Computed values

Crystal & Symmetry & Method & DOS at E$_{F}$ [per eV per atom] \\
\hline
AuMg$_{3}$Pd$_{4}$ & Pmmm, #47 & DFT-r2SCAN & 0.21 \\